Computed values

Ir₂MnZn₅ (I4/mmm); PBEsol; cell volume V: 214.3 Å³; number of atoms in the cell: 16
Y₂ScGaN₄ (P2/m); PET-OMAD-S+D3(BJ) (machine-learned potential); cell volume V (8 atoms): 96.42 Å³
CsKZnTe₂ (I4mm); r²SCAN; cell volume V: 504.3 Å³; number of formula units Z: 2
HfSiO4 (I41/amd); MACE-MPA-0+D3(BJ) (machine-learned potential); cell volume V: 260.4 Å³; number of atoms in the cell: 24
V₅Ge (Cmmm); PBEsol; cell volume V (Z = 2): 156.6 Å³
SrCdCu₄O₆ (Pmm2); MACE-MPA-0 (machine-learned potential); cell volume V: 157.4 Å³; number of atoms in the cell: 12; volume per atom: 13.12 Å³
Bi2S3 (Pccn); PBEsol; cell volume V (20 atoms): 543.4 Å³
Tl₂FePuO₈ (P1̄); r²SCAN; cell volume V (Z = 1): 162.1 Å³; volume per atom: 13.51 Å³
Si₄Ge₃Sn (P3m1); SCAN; cell volume V (8 atoms): 181.8 Å³
BaCaZn (I4mm); r²SCAN; cell volume V (6 atoms): 217.2 Å³; volume per atom: 36.20 Å³
Ag3Cu5 (P2/m); EAM (force field); cell volume V: 114.2 Å³; number of formula units Z: 1; volume per atom: 14.28 Å³
BaPd₃Au₂ (Cmmm); r²SCAN; cell volume V: 244.0 Å³; number of atoms in the cell: 12
VWO5 (P212121); r2SCAN+U; cell volume V (Z = 4): 447.7 Å³; volume per atom: 15.99 Å³
TaRh (Pm3̄m); r²SCAN; cell volume V (2 atoms): 32.07 Å³
Si3GeN4O2 (P1); SevenNet-l3i5 (machine-learned potential); cell volume V: 126.1 Å³; number of formula units Z: 1
Ti₃VC₂Si₂ (Pm); PBEsol; cell volume V: 98.66 Å³; number of atoms in the cell: 8
Pd3Ge (Fm-3m); PET-OMat-S (machine-learned potential); cell volume V: 243.3 Å³; number of atoms in the cell: 16
LiMnSbO (Pmma); PBEsol; cell volume V: 126.5 Å³; number of atoms in the cell: 8
TaNbV₃Mn (R3m); MACE-MPA-0 (machine-learned potential); cell volume V (hexagonal axes, Z = 3): 265.8 Å³; volume per atom: 14.76 Å³
Hf₂CN (P4/mmm); LDA; cell volume V: 46.23 Å³; number of atoms in the cell: 4
NaTi2BiO6 (R3); PBEsol; cell volume V (hexagonal axes): 348.6 Å³; number of atoms in the cell: 30
ReSTe (F4̄3m); PET-MAD-S 1.6 (machine-learned potential); cell volume V (Z = 16): 1023 Å³
CaZnO₂ (R3̄m); PBEsol; cell volume V (hexagonal axes, 24 atoms): 274.9 Å³
W3GaC2 (P63/mmc); PBEsol; cell volume V (12 atoms): 146.4 Å³
InAlPSb (Pmm2); B3LYP; cell volume V: 225.0 Å³; number of formula units Z: 2
MoB4 (Immm); PBEsol; cell volume V: 83.79 Å³; number of formula units Z: 2; volume per atom: 8.379 Å³
CaScTiPt₂ (I4̄m2); rev-vdW-DF2; cell volume V (Z = 2): 212.5 Å³
B20 iron monosilicide; PBEsol; cell volume V (8 atoms): 85.53 Å³
AgInSnTe₃Se (P1); HSE06; cell volume V (7 atoms): 236.5 Å³
BaB₂ZrO₆ (R3̄); r²SCAN; cell volume V (hexagonal axes): 394.4 Å³; number of formula units Z: 3
TlSe-type thallium indium telluride; optB88-vdW; cell volume V (Z = 4): 541.0 Å³
ZnCd₃Te₄ (P4̄3m); PBE; cell volume V: 275.5 Å³; number of atoms in the cell: 8